Al2Pd9Te (P4/mmm, No. 123); r2SCAN; spectral reflectance R(λ) at 450 nm 61 %; spectral reflectance R(λ) at 550 nm 62 %; spectral reflectance R(λ) at 633 nm 63 %; spectral reflectance R(λ) at 650 nm 63 %
Ir4PdIn5 (P4/mmm); r2SCAN; spectral reflectance R(λ) at 450 nm 43 %; spectral reflectance R(λ) at 550 nm 46 %; spectral reflectance R(λ) at 633 nm 51 %; spectral reflectance R(λ) at 650 nm 52 %
InSr2Ge2 (P4/mbm, No. 127); r2SCAN; spectral reflectance R(λ) at 450 nm 47 %; spectral reflectance R(λ) at 550 nm 50 %; spectral reflectance R(λ) at 633 nm 52 %; spectral reflectance R(λ) at 650 nm 52 %
TiPd2 (Immm); r2SCAN; spectral reflectance R(λ) at 450 nm 52 %; spectral reflectance R(λ) at 550 nm 51 %; spectral reflectance R(λ) at 633 nm 47 %; spectral reflectance R(λ) at 650 nm 48 %
Mg6Rh2Ag (P42/mnm); r2SCAN; spectral reflectance R(λ) at 450 nm 54 %; spectral reflectance R(λ) at 550 nm 53 %; spectral reflectance R(λ) at 633 nm 57 %; spectral reflectance R(λ) at 650 nm 59 %
Pd3Sr2Ge2 (C2/m, No. 12); r2SCAN; spectral reflectance R(λ) at 450 nm 42 %; spectral reflectance R(λ) at 550 nm 46 %; spectral reflectance R(λ) at 633 nm 49 %; spectral reflectance R(λ) at 650 nm 50 %
IrBa4Se (C2/m, No. 12); r2SCAN+rVV10; spectral reflectance R(λ) at 450 nm 24 %; spectral reflectance R(λ) at 550 nm 22 %; spectral reflectance R(λ) at 633 nm 25 %; spectral reflectance R(λ) at 650 nm 26 %
Zr2Sc7 (P-31m, No. 162); r2SCAN; spectral reflectance R(λ) at 450 nm 49 %; spectral reflectance R(λ) at 550 nm 52 %; spectral reflectance R(λ) at 633 nm 52 %; spectral reflectance R(λ) at 650 nm 53 %
TiTaRhAu (P4mm); r2SCAN; spectral reflectance R(λ) at 450 nm 53 %; spectral reflectance R(λ) at 550 nm 54 %; spectral reflectance R(λ) at 633 nm 51 %; spectral reflectance R(λ) at 650 nm 52 %
AuPtSe4 (C2/m, No. 12); r2SCAN+rVV10; spectral reflectance R(λ) at 450 nm 61 %; spectral reflectance R(λ) at 550 nm 66 %; spectral reflectance R(λ) at 633 nm 65 %; spectral reflectance R(λ) at 650 nm 65 %
InCu2Pd9 (P4/mmm, No. 123); r2SCAN; spectral reflectance R(λ) at 450 nm 60 %; spectral reflectance R(λ) at 550 nm 65 %; spectral reflectance R(λ) at 633 nm 68 %; spectral reflectance R(λ) at 650 nm 69 %
Al4Zn3 (C2/m, No. 12); r2SCAN; spectral reflectance R(λ) at 450 nm 89 %; spectral reflectance R(λ) at 550 nm 89 %; spectral reflectance R(λ) at 633 nm 88 %; spectral reflectance R(λ) at 650 nm 88 %
Sn6Ir4Zr (I-42m, No. 121); r2SCAN; spectral reflectance R(λ) at 450 nm 46 %; spectral reflectance R(λ) at 550 nm 42 %; spectral reflectance R(λ) at 633 nm 39 %; spectral reflectance R(λ) at 650 nm 40 %
PtRuLa4 (C2/c, No. 15); r2SCAN; spectral reflectance R(λ) at 450 nm 46 %; spectral reflectance R(λ) at 550 nm 46 %; spectral reflectance R(λ) at 633 nm 45 %; spectral reflectance R(λ) at 650 nm 45 %
Fe3Mo4 (P6/mmm, No. 191); r2SCAN; spectral reflectance R(λ) at 450 nm 61 %; spectral reflectance R(λ) at 550 nm 64 %; spectral reflectance R(λ) at 633 nm 65 %; spectral reflectance R(λ) at 650 nm 66 %
TiMnFe (Imma); r2SCAN; spectral reflectance R(λ) at 450 nm 54 %; spectral reflectance R(λ) at 550 nm 61 %; spectral reflectance R(λ) at 633 nm 62 %; spectral reflectance R(λ) at 650 nm 62 %
Ga5AuMg6 (Cmmm, No. 65); r2SCAN; spectral reflectance R(λ) at 450 nm 57 %; spectral reflectance R(λ) at 550 nm 88 %; spectral reflectance R(λ) at 633 nm 93 %; spectral reflectance R(λ) at 650 nm 94 %
Sn3Ca4Sr3N2 (Cmmm, No. 65); r2SCAN; spectral reflectance R(λ) at 450 nm 41 %; spectral reflectance R(λ) at 550 nm 39 %; spectral reflectance R(λ) at 633 nm 41 %; spectral reflectance R(λ) at 650 nm 40 %
Nb2P3O12 (C2/c, No. 15); r2SCAN; spectral reflectance R(λ) at 450 nm 9 %; spectral reflectance R(λ) at 550 nm 8 %; spectral reflectance R(λ) at 633 nm 7 %; spectral reflectance R(λ) at 650 nm 7 %
Pt6Ca2Ge3 (P-62m, No. 189); r2SCAN; spectral reflectance R(λ) at 450 nm 50 %; spectral reflectance R(λ) at 550 nm 48 %; spectral reflectance R(λ) at 633 nm 50 %; spectral reflectance R(λ) at 650 nm 52 %
NbAgS3 (Cmcm, No. 63); r2SCAN; spectral reflectance R(λ) at 450 nm 41 %; spectral reflectance R(λ) at 550 nm 39 %; spectral reflectance R(λ) at 633 nm 38 %; spectral reflectance R(λ) at 650 nm 38 %
CaLuNi2Al4 (Amm2); r2SCAN; spectral reflectance R(λ) at 450 nm 54 %; spectral reflectance R(λ) at 550 nm 51 %; spectral reflectance R(λ) at 633 nm 51 %; spectral reflectance R(λ) at 650 nm 52 %
Mg4Sr3 (I4/mmm, No. 139); r2SCAN; spectral reflectance R(λ) at 450 nm 73 %; spectral reflectance R(λ) at 550 nm 69 %; spectral reflectance R(λ) at 633 nm 71 %; spectral reflectance R(λ) at 650 nm 70 %
Ta3Mn4Ga (P4/mmm); r2SCAN; spectral reflectance R(λ) at 450 nm 53 %; spectral reflectance R(λ) at 550 nm 56 %; spectral reflectance R(λ) at 633 nm 56 %; spectral reflectance R(λ) at 650 nm 57 %